Simulation summary

r²SCAN run on KPd2Cu3 (space group No. 191) finished: net magnetic moment = 0.00 μB/formula unit
r²SCAN run on Zr4TaB2 (space group Pm) finished: total magnetic moment = 0.00 μB per formula unit
TASK run on RbCrTe2O8 (space group No. 147) (remark: another spin order may be lower) finished: total magnetic moment = 3.00 μB/formula unit
r²SCAN run on Co2PtNi (space group Amm2) (remark: another spin order may be lower) finished: net moment per formula unit = 5.06 μB